{"formula": "HfPdPtAl", "sg": "F4̄3m, cubic", "xc": "DFT-LDA", "unit cell volume [Å³]": 252.7, "number of atoms in the cell": 16}